DFT results

r²SCAN run on half-Heusler HoPdBi finished: solar absorptance αs (opaque) = 55 %, visible light transmittance of a 10 nm film = 23 %, mean imaginary part of the interband dielectric function from 800 to 2500 nm = 8.7
r²SCAN+rVV10 run on rhombohedral BiCuIn4Se8 (R3m) finished: solar absorptance αs (opaque) = 67 %, visible light transmittance of a 10 nm film = 47 %, width of the hyperbolic region = 0.00 eV, mean imaginary part of the interband dielectric function from 800 to 2500 nm = 1.7